Simulation summary

| compound | symmetry | case | functional | Monte Carlo electron mobility along the field [cm²/(V s)] |
|---|---|---|---|---|
| SSeSi | Pmmn | bands: hse06, direction: fastest, kelvin: 300, field: 100, length: 50 | ensemble Monte Carlo (on r2SCAN's valleys corrected by HSE06) | 290 |